Simulation summary

With r2SCAN with HSE06 band edges, we obtain for Mg vacancy in Mg2HgZnS4 [I-42m] (remark: further charges may be stable) a zero-phonon line for electron capture in charge state -1 of 1.29 eV, a relaxation energy for electron capture in charge state -1 of 0.65 eV, an average vibrational quantum for electron capture by a centre of charge -1 of 24 meV, a Huang–Rhys factor (lower bound) for electron capture in the -1 charge state of 26.9, a classical nonradiative multiphonon (NMP) barrier for electron capture in charge state -1 of 0.16 eV and a peak emission energy Eem for electron capture at charge -1 (if radiative) of 0.64 eV.
With DFT (r2SCAN), we obtain for BaFe2N2 [Ibam] a paramagnetic Curie–Weiss temperature of -2310 K.
Calculations on cubic PbHfO3 [Pm-3m] with DFT (r2SCAN) yield a G-modulus of 93.9 GPa, an elastic modulus of 240 GPa, a Poisson coefficient of 0.28, a density ρ of 10.2 g cm⁻³, a bulk modulus B of 179 GPa and a universal anisotropic index of 0.31. Measurements on PbHfO3 (orthorhombic perovskite, Pbam) find a bulk modulus of 142 GPa.
With DFT (r2SCAN), we obtain for Pr2Zr2O5Se2 [I4/mmm] an electron effective mass in the ab plane of 0.52 m_e.
Calculations on InPO4 [I-4, tetragonal] with DFT-PBEsol yield a theoretical Eg of 3.44 eV. When InPO4 (orthorhombic, Cmcm) is measured, the band gap is 4.5 eV.
With DFT (r2SCAN), we obtain for Ca2BiH [P4/nmm, tetragonal] (remark: without LO-TO splitting) a highest phonon wavenumber at q = 0 (without LO–TO splitting) of 968 cm-1.
Calculations on AgZn2 [Fd-3m, cubic] with DFT (r2SCAN) yield an unscreened Drude plasma energy of 6.32 eV, a lowest-energy plasmon of 9.96 eV, a Q_LSP (−ε′/ε″) at 633 nm of 0.25, a percentage of solar radiation absorbed by an opaque slab of 31 %, a visible transmittance T_vis at a film thickness of 10 nm of 14 % and an average imaginary part of the interband relative permittivity (800–2500 nm) of 36.
Calculations on NpPd5Al2 [I4/mmm] with DFT (r2SCAN) yield a dNN(Pd–Al) of 2.56 Å and a dNN(Np–Pd) of 2.94 Å.
Calculations on Sr2PbMnCl8 [P2/m, monoclinic] with r2SCAN+U+rVV10 shifted to the HSE06 gap yield a photon energy hν at the 1 per micron onset of direct absorption of 4.92 eV, a theoretical absorption edge offset above Eg of 0.11 eV, a photon energy hν at the 10 per micron onset of direct absorption of 5.10 eV, a direct-transition absorption coefficient α(589 nm) of 0.00 per μm and a maximum theoretical PV efficiency for a 0.5-micrometer-thick absorber (direct absorption only) of 0.0 %.
With MACE-MPA-0 (machine-learned potential), we obtain for La6GeTe5 [C2/m] a formation energy per atom of -1.55 eV/atom.
With DFT (r2SCAN), we obtain for NiGaV3Se8 [R3m, rhombohedral] a G-modulus of 33.7 GPa, an elastic modulus of 85.1 GPa, a Poisson coefficient of 0.26, a density ρ of 5.61 g cm⁻³, a bulk modulus B of 59.2 GPa and a universal anisotropic index of 0.35.
With r2SCAN+rVV10, we obtain for Ga4BiAs3 [P-43m, cubic] a bulk modulus of 64 GPa.
With r2SCAN and HSE06, we obtain for Ag2PdCr2S6 [C2/m, monoclinic] a total (electronic + ionic) dielectric constant of 9.8.
With r2SCAN+SOC, we obtain for hole transport in MgZn7Se8 [F-43m, cubic] a thermopower at 300 K for a doping level of 1e+18 cm⁻³ of 511 μV/K, a thermopower at 300 K for a doping level of 1e+19 cm⁻³ of 315 μV/K, a thermopower at 300 K for a doping level of 1e+20 cm⁻³ of 140 μV/K and a thermopower at 300 K for a doping level of 1e+21 cm⁻³ of 49 μV/K.
With r2SCAN+rVV10 shifted to the HSE06 gap, we obtain for Fr3Pu2Cl8 [P-1, triclinic] a RI (long-wavelength limit) of 2.20, an optical dielectric constant of 4.82, a refractive index at a wavelength of 589 nm of 1.80, a birefringence Δn at long wavelengths of 1.077, a refractive-index anisotropy at 589 nm of 0.185 and a photon energy hν at the 1 per micron onset of direct absorption of 0.59 eV.
Calculations on LaSc2Mg [Immm, orthorhombic] with DFT (r2SCAN) yield a La 5d orbital occupancy per atom of 2.9, an occupied La 5d band center relative to the Fermi level of -1.15 eV, a La 4f orbital occupancy per atom of 0.1, an occupied La 4f band center relative to the Fermi level of -0.52 eV, a Sc 3d orbital occupancy per atom of 1.8 and an occupied Sc 3d band center relative to the Fermi level of -0.79 eV.